{"formula": "rhombohedral PaAc2KSe6", "sg": "R3", "xc": "r2SCAN+rVV10", "distance to the convex hull [meV atom⁻¹]": 96, "E_coh [eV atom⁻¹]": 5.07, "theoretical density [g/cm³]": 5.80, "SOC-corrected formation energy [eV atom⁻¹]": -1.912}
{"formula": "monoclinic PdCuBaF6", "sg": "C2", "xc": "r2SCAN", "magnetic moment at the Cu site [μ_B]": -0.77, "magnetic moment at the Pd site [μ_B]": 1.40}
{"formula": "trigonal ZnCaTeS", "sg": "P3m1", "xc": "r2SCAN", "theoretical density [g/cm³]": 3.70, "energy above the lowest-energy combination of other phases [meV atom⁻¹]": 164, "E_coh [eV atom⁻¹]": 3.55}
{"formula": "monoclinic Li2B2Se5", "sg": "C2/c", "case": "electron transport", "xc": "r2SCAN+SOC", "peak relaxation-time-normalized power factor at 300 K [×10¹⁰ W/(m K² s)]": 4.5, "peak relaxation-time-normalized power factor at 600 K [×10¹⁰ W/(m K² s)]": 11, "peak relaxation-time-normalized power factor at 900 K [×10¹⁰ W/(m K² s)]": 15}
{"formula": "tetragonal GaCd2AgSe4", "sg": "I-42m", "xc": "r2SCAN+rVV10", "mean phonon frequency ⟨ω⟩ for Ag atoms [cm⁻¹]": 73, "mean phonon frequency ⟨ω⟩ for Cd atoms [cm⁻¹]": 99, "mean phonon frequency ⟨ω⟩ for Ga atoms [cm⁻¹]": 176, "mean phonon frequency ⟨ω⟩ for Se atoms [cm⁻¹]": 152}
{"formula": "tetragonal MoGeSi", "sg": "P4/nmm", "case": "(001) surface plane", "xc": "r2SCAN", "work function [eV]": 4.5}
{"formula": "trigonal VW3Hf2C6", "sg": "P3m1", "xc": "PBEsol", "mean density of states in a window of roughly ±0.4 eV centred on EF [states/eV per atom]": 0.401}
{"formula": "trigonal Mn5Te8", "sg": "P-3m1", "xc": "r2SCAN+SOC", "MAE density [MJ/m³]": 3.27, "magnetic anisotropy energy (MAE) [meV per magnetic atom]": 1.4, "μ₀H_K [T]": 13, "dimensionless magnetic hardness (κ)": 3.09, "BH_max limit [kJ/m³]": 86, "spin part of the magnetisation [T]": 0.66}
{"formula": "tetragonal MoCo2Si", "sg": "P4/mmm", "xc": "r2SCAN", "maximum ρλ over the transport axes [×10⁻¹⁶ Ω m²]": 17.1, "current spin polarization [%]": 13}
{"formula": "Y3ScO6", "sg": "Ia-3", "case": "interstitial Sc, in the growth that favours it most", "xc": "r2SCAN with HSE06 band edges", "defect formation energy ΔHD,q (q = -3, EF = EV) [eV]": 18.60}
{"formula": "Ti2Ni3", "sg": "I4/mmm", "xc": "HSE06", "volume [Å³/atom]": 13}
{"formula": "tetragonal Hf2Ba3S7", "sg": "I4/mmm", "case": "(100) surface plane, Hf2Ba3S7-terminated, with Hf2Ba3S7 beneath", "xc": "r2SCAN+rVV10", "γ_surf [J/m^2]": 0.7}
{"formula": "tetragonal PbTl2SiTe4", "sg": "I-42m", "xc": "r2SCAN shifted to the HSE06 gap+SOC", "static refractive index n(0)": 3.64, "high-frequency dielectric constant": 13.3, "589 nm refractive index": 4.21, "static electronic birefringence": 0.398, "refractive-index anisotropy at 589 nm": 0.674, "absorption threshold for vertical transitions at α = 1 μm⁻¹ [eV]": 0.88}
{"formula": "RbBr (100) grown on ZnWO4 (110), fit 2", "xc": "r2SCAN+rVV10", "work of separation W_sep [J/m^2]": 0.537, "minimum interfacial distance [Å]": 2.41, "interface dipole potential [eV]": -2.65}
{"formula": "2H-NbS2", "sg": "P63/mmc", "xc": "optB86b-vdW", "volume [Å³/atom]": 19}
{"formula": "β-manganese monoboride", "xc": "MACE-MPA-0 (a learned potential that was trained on PBE), at its own relaxed structure and not DFT's", "ΔEf [eV atom⁻¹]": -0.5, "lab value": "formation enthalpy -75.31 kJ/mol (298 K)"}
{"formula": "triclinic V9NiO15", "sg": "P-1", "xc": "r2SCAN+U", "average QTAIM atomic volume of Ni [Å^3]": 8.7, "average QTAIM atomic volume of V [Å^3]": 7.8, "average QTAIM atomic volume of O [Å^3]": 11.5}
{"formula": "rhombohedral GeSb3", "sg": "R-3m", "xc": "HISS", "remark": "without LO-TO splitting", "highest-frequency Γ mode without LO–TO splitting [cm⁻¹]": 183}
{"formula": "monoclinic IrSbXeF12", "sg": "Cc", "xc": "r2SCAN+rVV10 shifted to the HSE06 gap", "calculated E_onset − Eg [eV]": 0.87, "absorption threshold for vertical transitions at α = 10 μm⁻¹ [eV]": 3.85, "coefficient of direct absorption for 589 nm light [per μm]": 0.00, "ideal solar cell efficiency η (thickness L = 0.5 μm, direct absorption) [%]": 2.0}
{"formula": "cubic Ni7Li", "sg": "Fm-3m", "xc": "HSE06", "ΔEf [eV atom⁻¹]": -0.1}
{"formula": "tetragonal RhZr3", "sg": "I-42m", "case": "ISPIN = 1", "xc": "r2SCAN", "theoretical density [g/cm³]": 7.59, "E_coh [eV atom⁻¹]": 6.07, "density of states at the Fermi level [per eV per atom]": 1.22, "lab value": "RhZr3 (amorphous): density 7.5 g/cm³ (melt-spun metallic glass, nominal composition)"}
{"formula": "monoclinic FeSc2", "sg": "C2/m", "xc": "r2SCAN", "EFG Vzz (Fe) [×10²¹ V/m²]": 2.44, "ηQ(Fe)": 0.70}
{"formula": "rhombohedral Ru3FeLa2", "sg": "R-3m", "xc": "r2SCAN", "unscreened Drude plasma frequency ħω_p [eV]": 3.86, "lowest unscreened intraband plasma energy over electric-field directions [eV]": 3.13, "lowest volume plasmon energy Ep [eV]": 10.13, "localised surface plasmon Q factor (−ε1/ε2) for 633 nm light": 0.33, "solar absorptance of an opaque sample [%]": 35, "visible light transmittance of a 10 nm film [%]": 19}
{"formula": "tetragonal PdNi2Ta", "sg": "I4/mmm", "xc": "r2SCAN", "remark": "metallic, and in good metals electrons carry most of the heat", "Pugh's ratio B/G": 2.49, "speed of sound (longitudinal) [km s⁻¹]": 5.32, "shear sound velocity [km s⁻¹]": 2.72, "average sound velocity [km s⁻¹]": 3.05, "T_Debye [K]": 385, "glass limit of κ_lat [W m-1 K-1]": 1.1}